{"formula": "Ga2TiO5", "sg": "P21", "xc": "r2SCAN meta-GGA", "static dielectric constant": 18.4}
{"formula": "Au2SeCl2", "sg": "P-1", "xc": "r2SCAN+rVV10 shifted to the HSE06 gap", "refractive index at long wavelengths": 3.68, "electronic permittivity": 13.5, "birefringence at long wavelengths": 2.258, "birefringence at 589 nm": 0.790, "onset of direct absorption at 1 per μm [eV]": 1.26}